Simulation summary

Compound & Symmetry & System & Theory & Result \\
\hline
Tb$_{2}$Pd$_{2}$Pb & P4/mbm & neutral terbium-site vacancy (VTb), under terbium-rich conditions & DFT-r2SCAN & formation enthalpy 3.25 eV \\
Ba3SnP3 & P21/c & - & r2SCAN+rVV10 & maximum phonon frequency 339 cm^-1; highest long-wavelength LO phonon frequency ω$_{LO}$ 339 cm^-1; arithmetic mean of the phonon frequencies 138 cm^-1; Θ$_{D}$ from the first moment of the phonon DOS 264 K; width of the widest forbidden frequency range between phonon bands 35 cm^-1; E$_{ZPE}$ 25.6 meV per atom \\
BaSrGa4O8 & P-31m & - & DFT-r2SCAN & m$_{e}$* (∥ ab) 0.36 mₑ; electron effective mass m$_{e}$* along the c direction 0.39 mₑ \\
Ru4CaKP4 & P4/mmm & - & DFT-r2SCAN & V/N 18.1 Å³ per atom \\
NaYTiO$_{4}$ & Pbcm & (2 1 1) surface, O (out of Na$_{2}$O) termination above 2 Na (out of Na$_{2}$O) and 2 O, from the bulk band edges & DFT-r2SCAN & surface ionization energy 6.07 eV \\
pyrochlore Dy$_{2}$Tc$_{2}$O$_{7}$ & - & - & DFT-r2SCAN & mean onsite force constant of the dysprosium atoms 194 N/m; mean onsite force constant of the technetium atoms 443 N/m; mean onsite force constant of the oxygen atoms 206 N/m \\
CoPt$_{7}$ & Fm$\bar{3}$m & -1% isotropic strain within the (001) plane & DFT-PBEsol & V/N 14.5 Å³ per atom \\
NbPt$_{2}$ & Immm & Pt 4f photoelectron line, reference: platinum, in space group 225 & DFT-r2SCAN & Fermi-level-referenced binding energy (BE) 71.79 eV; binding energy shift ΔE$_{B}$ 0.72 eV; core-level binding energy shift due to initial-state effects 0.20 eV; BE shift due to core-hole screening 0.52 eV \\
film of bcc Cs(100) on TiO$_{2}$(112) [I4$_{1}$/amd] & - & - & r2SCAN+rVV10 & shortest interatomic distance across the interface 2.76 Å; potential step due to the interface dipole -3.26 eV \\
CaBiSbO$_{6}$ & P312 & - & DFT-r2SCAN & V/N 14.1 Å³ per atom \\
film of tetragonal MoO$_{2}$(001) on orthorhombic Mg$_{2}$SiO$_{4}$(010) & - & - & r2SCAN+rVV10 & shortest interatomic distance across the interface 1.94 Å; potential step due to the interface dipole 0.79 eV \\
ScNi4Ga8 & I4/mmm & - & DFT-r2SCAN & mean interband ε″ (800–2500 nm) 37 \\